Calculated properties

Crystal & Space group & Functional & Result \\
\hline
Na2 Se2 Zn1 & Ibam, No. 72 & DFT-r2SCAN & sodium electric field gradient (V$_{zz}$) -0.73 ×10²¹ V/m²; (V$_{xx}$ − V$_{yy}$)/V$_{zz}$ at the Na site 0.45; abs(C$_{Q}$) for Na 1.85 MHz; highest Na NQR frequency 0.954 MHz; zinc electric field gradient (V$_{zz}$) 0.60 ×10²¹ V/m²; (V$_{xx}$ − V$_{yy}$)/V$_{zz}$ at the Zn site 0.97 \\
Ag2 Au8 Ta1 & Immm, No. 71 & DFT-r2SCAN & tantalum electric field gradient (V$_{zz}$) 9.19 ×10²¹ V/m²; (V$_{xx}$ − V$_{yy}$)/V$_{zz}$ at the Ta site 0.71; abs(C$_{Q}$) for Ta 704 MHz; highest Ta NQR frequency 143 MHz; silver electric field gradient (V$_{zz}$) -4.11 ×10²¹ V/m² \\
Ge1 Ho1 Pd2 & Pnma, No. 62 & DFT-r2SCAN & palladium electric field gradient (V$_{zz}$) -5.52 ×10²¹ V/m²; (V$_{xx}$ − V$_{yy}$)/V$_{zz}$ at the Pd site 0.52; abs(C$_{Q}$) for Pd 88.0 MHz; highest Pd NQR frequency 25.2 MHz; germanium electric field gradient (V$_{zz}$) 5.29 ×10²¹ V/m²; (V$_{xx}$ − V$_{yy}$)/V$_{zz}$ at the Ge site 0.65 \\
Fe2 Sc3 Si3 & Cmcm, No. 63 & DFT-r2SCAN & iron electric field gradient (V$_{zz}$) 3.26 ×10²¹ V/m²; (V$_{xx}$ − V$_{yy}$)/V$_{zz}$ at the Fe site 0.07 \\
BaAtF & P4/nmm & r2SCAN+rVV10 & fluorine electric field gradient (V$_{zz}$) -1.04 ×10²¹ V/m²; (V$_{xx}$ − V$_{yy}$)/V$_{zz}$ at the F site 0.00 \\
Ba2 Ga2 O5 & Imma, No. 74 & DFT-r2SCAN & barium electric field gradient (V$_{zz}$) 10.9 ×10²¹ V/m²; (V$_{xx}$ − V$_{yy}$)/V$_{zz}$ at the Ba site 0.35; abs(C$_{Q}$) for Ba 62.3 MHz; highest Ba NQR frequency 31.7 MHz \\
Ag2 In1 Sr1 & Pnma, No. 62 & DFT-r2SCAN & indium electric field gradient (V$_{zz}$) 10.9 ×10²¹ V/m²; (V$_{xx}$ − V$_{yy}$)/V$_{zz}$ at the In site 0.11; abs(C$_{Q}$) for In 204 MHz; highest In NQR frequency 33.9 MHz \\
B1 Ru3 Zr1 & Pm$\bar{3}$m, No. 221 & DFT-r2SCAN & zirconium electric field gradient (V$_{zz}$) 0.00 ×10²¹ V/m²; ruthenium electric field gradient (V$_{zz}$) -9.37 ×10²¹ V/m²; (V$_{xx}$ − V$_{yy}$)/V$_{zz}$ at the Ru site 0.00; abs(C$_{Q}$) for Ru 104 MHz; highest Ru NQR frequency 31.3 MHz; boron electric field gradient (V$_{zz}$) 0.00 ×10²¹ V/m² \\